First-principles data

- W2Pd9Cu (space group P4/mmm, No. 123): r²SCAN N(EF) including spin-orbit coupling 0.76 per eV per atom
- TaAs2(20-1)/SrF2(111), lattice match 2: r2SCAN+rVV10 minimum interfacial distance 2.13 Å, dipole potential step across the interface 1.28 eV